Simulation summary

According to HSE, triclinic BaCuO2(O2) (P-1, no. 2) has a max. abs. magnetic moment per O atom (within atomic spheres) of 0.35 Bohr magnetons.
At the r²SCAN level, orthorhombic Ca8Mg2Al (Imm2, no. 44) shows an average net Bader charge per Ca atom of 1.12 e, an average net Bader charge per Mg atom of -2.93 e and an average net Bader charge per Al atom of -3.13 e.